Calculated properties

With r2SCAN meta-GGA, we obtain for La2MgSnC (P4/mmm) an imaginary part of the interband dielectric function at 0.5 eV of 28, an imaginary part of the interband dielectric function at 0.75 eV of 22, an imaginary part of the interband dielectric function at 1 eV of 16, an imaginary part of the interband dielectric function at 1.25 eV of 17, an imaginary part of the interband dielectric function at 1.5 eV of 17 and an imaginary part of the interband dielectric function at 2 eV of 14.

With r2SCAN meta-GGA, we obtain for Y4IrZn3 (P4/mmm, no. 123) an imaginary part of the interband dielectric function at 0.5 eV of 57, an imaginary part of the interband dielectric function at 0.75 eV of 20, an imaginary part of the interband dielectric function at 1 eV of 12, an imaginary part of the interband dielectric function at 1.25 eV of 17, an imaginary part of the interband dielectric function at 1.5 eV of 18 and an imaginary part of the interband dielectric function at 2 eV of 14.

Calculations on Ca2Rh6B (Fm-3m, no. 225) with r2SCAN meta-GGA yield an imaginary part of the interband dielectric function at 3 eV of 7.9 and an imaginary part of the interband dielectric function at 5 eV of 7.3.

With r2SCAN meta-GGA, we obtain for LaPtCuGe2 (I-4m2) an imaginary part of the interband dielectric function at 0.5 eV of 29, an imaginary part of the interband dielectric function at 0.75 eV of 24, an imaginary part of the interband dielectric function at 1 eV of 21, an imaginary part of the interband dielectric function at 1.25 eV of 13, an imaginary part of the interband dielectric function at 1.5 eV of 14 and an imaginary part of the interband dielectric function at 2 eV of 12.

With r2SCAN meta-GGA, we obtain for WRhPt2 (Pmmn, no. 59) an imaginary part of the interband dielectric function at 0.5 eV of 62, an imaginary part of the interband dielectric function at 0.75 eV of 58, an imaginary part of the interband dielectric function at 1 eV of 47, an imaginary part of the interband dielectric function at 1.25 eV of 38, an imaginary part of the interband dielectric function at 1.5 eV of 31 and an imaginary part of the interband dielectric function at 2 eV of 45.

With r2SCAN meta-GGA, we obtain for YPt7P2 (I4/mmm, no. 139) an imaginary part of the interband dielectric function at 0.5 eV of 31, an imaginary part of the interband dielectric function at 0.75 eV of 20, an imaginary part of the interband dielectric function at 1 eV of 25, an imaginary part of the interband dielectric function at 1.25 eV of 25, an imaginary part of the interband dielectric function at 1.5 eV of 27 and an imaginary part of the interband dielectric function at 2 eV of 24.

Calculations on MgRu5Ga6 (Immm) with r2SCAN meta-GGA yield an imaginary part of the interband dielectric function at 0.5 eV of 20, an imaginary part of the interband dielectric function at 0.75 eV of 29, an imaginary part of the interband dielectric function at 1 eV of 26, an imaginary part of the interband dielectric function at 1.25 eV of 25, an imaginary part of the interband dielectric function at 1.5 eV of 29 and an imaginary part of the interband dielectric function at 2 eV of 19.

With r2SCAN meta-GGA, we obtain for W2Mo5 (C2/m, no. 12) an imaginary part of the interband dielectric function at 3 eV of 24 and an imaginary part of the interband dielectric function at 5 eV of 26.

With r2SCAN meta-GGA, we obtain for ScCoNi (Imma) an imaginary part of the interband dielectric function at 0.5 eV of 58, an imaginary part of the interband dielectric function at 0.75 eV of 64, an imaginary part of the interband dielectric function at 1 eV of 48, an imaginary part of the interband dielectric function at 1.25 eV of 42, an imaginary part of the interband dielectric function at 1.5 eV of 36 and an imaginary part of the interband dielectric function at 2 eV of 25.

With r2SCAN meta-GGA, we obtain for Zr6Pd16Al7 (Fm-3m, no. 225) an imaginary part of the interband dielectric function at 0.5 eV of 138, an imaginary part of the interband dielectric function at 0.75 eV of 103, an imaginary part of the interband dielectric function at 1 eV of 44, an imaginary part of the interband dielectric function at 1.25 eV of 27, an imaginary part of the interband dielectric function at 1.5 eV of 21 and an imaginary part of the interband dielectric function at 2 eV of 19.

With r2SCAN meta-GGA, we obtain for Ta6MoIr (I4/mmm, no. 139) an imaginary part of the interband dielectric function at 0.5 eV of 43, an imaginary part of the interband dielectric function at 0.75 eV of 35, an imaginary part of the interband dielectric function at 1 eV of 34, an imaginary part of the interband dielectric function at 1.25 eV of 36, an imaginary part of the interband dielectric function at 1.5 eV of 31 and an imaginary part of the interband dielectric function at 2 eV of 22.

With r2SCAN meta-GGA, we obtain for Ta2W3Mo2 (C2/m) an imaginary part of the interband dielectric function at 3 eV of 22 and an imaginary part of the interband dielectric function at 5 eV of 20.